According to r2SCAN+U, ZnMn2GaO6 [P1] (at 300 K) has a frequency below which heat is carried in 100 nm grains (50%) of 92 cm-1 and a frequency below which heat is carried in 100 nm grains (90%) of 237 cm-1.

At the r²SCAN level, Ca2NiGa3 [Cm] shows a resistivity times mean free path along worst axis of 33.9 ×10⁻¹⁶ Ω m².